Y6BiP2Te3 (C2/m, no. 12); r²SCAN+rVV10; DOS at E_F with SOC 0.28 per eV per atom
Ba-Zn-In compound Ba3Zn9In2 (Immm, no. 71); r²SCAN; number of 5p electrons per barium atom in filled states 6.0; Ba 5p-band center vs. E_F (occupied states) -13.65 eV; number of 3d electrons per zinc atom in filled states 10; Zn 3d-band center vs. E_F (occupied states) -7.41 eV; number of 5s electrons per indium atom in filled states 1.6; In 5s-band center vs. E_F (occupied states) -5.48 eV
SrPtO3 (P63mc); r²SCAN; number of 5d electrons per platinum atom in filled states 7.6; normalized first moment of the occupied Pt 5d projected density of states about the VBM -4.07 eV; number of 2p electrons per oxygen atom in filled states 5.0; normalized first moment of the occupied O 2p projected density of states about the VBM -3.54 eV
thallium iridium oxide Tl4IrO4 (C2/m, no. 12); HSE; formation energy -0.56 eV atom⁻¹